MnAl2Ga in P42/mnm was studied in PBEsol+DMFT, where its Sommerfeld constant equals 14.372 mJ/(mol K²).
Hf2In3 in Fdd2 was studied in r²SCAN, where its hull distance equals 58 meV per atom, its cohesive energy equals 4.18 eV/atom, its DOS(E$_F$) equals 0.41 per eV per atom, its band value of the electronic specific heat coefficient equals 4.75 mJ/(mol K²), its ρ equals 10.71 g/cm^3 and its formation energy E$_f$ calculated with spin–orbit coupling (SOC) equals -0.201 eV/atom.